## triclinic Li6Ni5O10 [No. 2]
r²SCAN+U results
mean Bader basin volume (Li): 2.9 Å³
mean Bader basin volume (Ni): 7.9 Å³
mean Bader basin volume (O): 12.9 Å³

## orthorhombic VW [No. 65]
r2SCAN results
mean Bader basin volume (V): 11.1 Å³
mean Bader basin volume (W): 18.1 Å³

## cubic RbCaIrH6 [No. 216]
r2SCAN results
mean Bader basin volume (Rb): 22.4 Å³
mean Bader basin volume (Ca): 15.5 Å³
mean Bader basin volume (Ir): 19.7 Å³
mean Bader basin volume (H): 9.7 Å³

## monoclinic C10H10F2N2O4 [No. 4]
r²SCAN+rVV10 results
mean Bader basin volume (C): 7.3 Å³
mean Bader basin volume (H): 5.1 Å³
mean Bader basin volume (O): 16.0 Å³
mean Bader basin volume (N): 12.6 Å³
mean Bader basin volume (F): 14.9 Å³

## orthorhombic MoRh2 [No. 62]
r2SCAN results
mean Bader basin volume (Mo): 12.9 Å³
mean Bader basin volume (Rh): 14.8 Å³

## Y3(BO3)S3 [P-1]
r2SCAN results
mean Bader basin volume (Y): 13.5 Å³
mean Bader basin volume (B): 1.5 Å³
mean Bader basin volume (O): 13.8 Å³
mean Bader basin volume (S): 26.8 Å³

## tetragonal SrLa2InO [No. 123]
r²SCAN+rVV10 results
mean Bader basin volume (Sr): 19.8 Å³
mean Bader basin volume (La): 26.4 Å³
mean Bader basin volume (In): 45.7 Å³
mean Bader basin volume (O): 13.6 Å³

## cubic ErPtSb [No. 216]
r2SCAN results
mean Bader basin volume (Er): 15.8 Å³
mean Bader basin volume (Pt): 26.0 Å³
mean Bader basin volume (Sb): 27.8 Å³

## rhombohedral Au2GaSb [No. 160]
r2SCAN results
mean Bader basin volume (Au): 23.9 Å³
mean Bader basin volume (Ga): 14.8 Å³
mean Bader basin volume (Sb): 22.8 Å³

## rhombohedral SrPdInGa [No. 160]
r2SCAN results
mean Bader basin volume (Sr): 21.3 Å³
mean Bader basin volume (Pd): 26.0 Å³
mean Bader basin volume (In): 30.5 Å³
mean Bader basin volume (Ga): 21.7 Å³

## cubic Fr3IrH6 [No. 225]
r2SCAN results
mean Bader basin volume (Fr): 39.9 Å³
mean Bader basin volume (Ir): 21.8 Å³
mean Bader basin volume (H): 9.8 Å³

## RhPt2B [Cm]
r2SCAN results
mean Bader basin volume (Rh): 14.2 Å³
mean Bader basin volume (Pt): 16.2 Å³
mean Bader basin volume (B): 5.6 Å³

## monoclinic Mg8Pd2In [No. 12]
r2SCAN results
mean Bader basin volume (Mg): 8.0 Å³
mean Bader basin volume (Pd): 50.9 Å³
mean Bader basin volume (In): 52.2 Å³

## La3ScSb2 [Immm]
r²SCAN+rVV10 results
mean Bader basin volume (La): 27.9 Å³
mean Bader basin volume (Sc): 18.1 Å³
mean Bader basin volume (Sb): 41.6 Å³

## Rb3Np2PuTe6 [P-31m]
r²SCAN+rVV10 results
mean Bader basin volume (Rb): 30.8 Å³
mean Bader basin volume (Np): 24.1 Å³
mean Bader basin volume (Pu): 23.7 Å³
mean Bader basin volume (Te): 50.8 Å³

## Ba6SbP3 [P21/m]
r²SCAN+rVV10 results
mean Bader basin volume (Ba): 32.9 Å³
mean Bader basin volume (Sb): 58.2 Å³
mean Bader basin volume (P): 47.3 Å³

## triclinic CaMoON2 [No. 1]
r2SCAN results
mean Bader basin volume (Ca): 11.8 Å³
mean Bader basin volume (Mo): 9.7 Å³
mean Bader basin volume (O): 12.6 Å³
mean Bader basin volume (N): 13.7 Å³

## Sr3Y4Te8 [C2/m]
r²SCAN+rVV10 results
mean Bader basin volume (Sr): 19.1 Å³
mean Bader basin volume (Y): 17.7 Å³
mean Bader basin volume (Te): 47.4 Å³

## tetragonal LaMg4Ir2 [No. 136]
r2SCAN results
mean Bader basin volume (La): 22.3 Å³
mean Bader basin volume (Mg): 7.4 Å³
mean Bader basin volume (Ir): 45.2 Å³

## Hf4GaGe [I422]
r2SCAN results
mean Bader basin volume (Hf): 18.5 Å³
mean Bader basin volume (Ga): 20.4 Å³
mean Bader basin volume (Ge): 22.1 Å³

## orthorhombic BaNb2O6 (barium metaniobate) [No. 55]
r2SCAN results
mean Bader basin volume (Ba): 23.0 Å³
mean Bader basin volume (Nb): 9.3 Å³
mean Bader basin volume (O): 13.9 Å³

## monoclinic La8PdCu2 [No. 12]
r2SCAN results
mean Bader basin volume (La): 29.8 Å³
mean Bader basin volume (Pd): 34.0 Å³
mean Bader basin volume (Cu): 28.9 Å³

## tetragonal Sc2MgAl [No. 123]
r2SCAN results
mean Bader basin volume (Sc): 14.8 Å³
mean Bader basin volume (Mg): 19.2 Å³
mean Bader basin volume (Al): 33.1 Å³

## NiAsS [P21/c]
r2SCAN results
mean Bader basin volume (Ni): 10.8 Å³
mean Bader basin volume (As): 17.8 Å³
mean Bader basin volume (S): 18.6 Å³